Computed values

| Formula | Space group | Functional | Remark | Result | experiment |
|---|---|---|---|---|---|
| Ag2Au3 | C2/m | r2SCAN | - | energy above hull (E_hull) 10 meV/atom; cohesive energy 3.26 eV atom⁻¹; N(E_F) 0.24 per eV per atom; band-structure Sommerfeld coefficient γ_band 2.90 mJ/(mol K²); density ρ 15.38 g/cm^3; formation energy E_f calculated with spin–orbit coupling (SOC) -0.059 eV atom⁻¹ | - |
| CdSiP2 | I-42d | r2SCAN | - | coefficient of linear expansion at room temperature averaged over the three principal axes 4.689 10⁻⁶/K; average Grüneisen parameter at room temperature 0.707; heat capacity at constant pressure (300 K) 85.24 J/(mol K); third-law entropy at 298.15 K 105.28 J/(mol K) | linear thermal expansion coefficient 11 10⁻⁶/K (along a, 300 to 570 K), standard entropy 122.2 J/(mol K) |
| Mg16FeAl12 | R3m | r2SCAN | - | energy above hull (E_hull) 57 meV/atom; cohesive energy 2.58 eV atom⁻¹; N(E_F) 0.35 per eV per atom; band-structure Sommerfeld coefficient γ_band 23.8 mJ/(mol K²); density ρ 2.28 g/cm^3 | - |
| ordered Ba0.5Sr0.5F | R-3m | r2SCAN | - | energy above hull (E_hull) 79 meV/atom; cohesive energy 4.50 eV atom⁻¹; N(E_F) 0.21 per eV per atom; band-structure Sommerfeld coefficient γ_band 1.00 mJ/(mol K²); density ρ 3.84 g/cm^3 | - |
| PtIn2Se5 | I-4m2 | PET-MAD, harmonic, on a structure that the potential relaxed and DFT didn't | - | first phononic band gap edge ratio from a machine-learned interatomic potential (upper/lower, 1 when there is no gap) 1; E_ZP (ML potential) 25.9 meV/atom; harmonic lattice entropy at 298 K from ML force field phonons 308.0 J/(mol K) | - |
| BaSrSn | P-62m | r2SCAN | - | energy above hull (E_hull) 33 meV/atom; cohesive energy 3.12 eV atom⁻¹; N(E_F) 0.016 per eV per atom; band-structure Sommerfeld coefficient γ_band 0.12 mJ/(mol K²); density ρ 4.58 g/cm^3; formation energy E_f calculated with spin–orbit coupling (SOC) -0.760 eV atom⁻¹ | - |
| amorphous Ni63Zr37 | - | r2SCAN | a learned potential made the glass | vibrational entropy at room temperature 4.15 k_B per atom; ZPE 30.0 meV/atom | - |
| beta-Co | - | PBEsol+DMFT | - | Sommerfeld coefficient 10.84 mJ/(mol K²) | Co (hex, P63/mmc): Sommerfeld coefficient 4.7 mJ/(mol K²) |